formula; space group; system; method; remark; result
Ti₂O(PO₄)₂; No. 2; Al substituting for Ti (AlTi), site multiplicity 2, Wyckoff letter i, coordinates 0.14, 0.38, 0.31; r²SCAN with HSE06 band edges; further charges may be stable; "zero phonon line (electron capture at charge 0) 3.25 eV; relaxation energy (electron capture at charge 0) 1.82 eV; mean phonon energy (electron capture at charge 0) 69 meV; lower bound on the Huang Rhys factor (electron capture at charge 0) 26.3; classical barrier to nonradiative capture (electron capture at charge 0) 0.28 eV; emission peak if radiative (electron capture at charge 0) 1.43 eV"
lead zirconate titanate 50/50; No. 107; O-site vacancy (VO), Wyckoff position 2a (0, 0, 0.45); r²SCAN with HSE06 band edges; further charges may be stable; "zero phonon line (hole capture at charge 0) 2.66 eV; relaxation energy (hole capture at charge 0) 0.79 eV; mean phonon energy (hole capture at charge 0) 40 meV; classical barrier to nonradiative capture (hole capture at charge 0) 1.12 eV; emission peak if radiative (hole capture at charge 0) 1.88 eV; emission width at 300 K (hole capture at charge 0) 0.52 eV"
zirconium(IV) oxide; No. 137; Cl substituting for O (ClO); r²SCAN with HSE06 band edges; further charges may be stable; "zero phonon line (hole capture at charge 0) 5.18 eV; relaxation energy (hole capture at charge 0) 0.99 eV; mean phonon energy (hole capture at charge 0) 61 meV; lower bound on the Huang Rhys factor (hole capture at charge 0) 16.4; classical barrier to nonradiative capture (hole capture at charge 0) 4.41 eV; emission peak if radiative (hole capture at charge 0) 4.19 eV"
magnesium beryllium selenide MgBeSe₂; No. 122; Mn substituting for Mg (MnMg); r²SCAN with HSE06 band edges; -; "zero phonon line (electron capture at charge +1) 3.35 eV; relaxation energy (electron capture at charge +1) 0.32 eV; mean phonon energy (electron capture at charge +1) 43 meV; emission peak if radiative (electron capture at charge +1) 3.04 eV"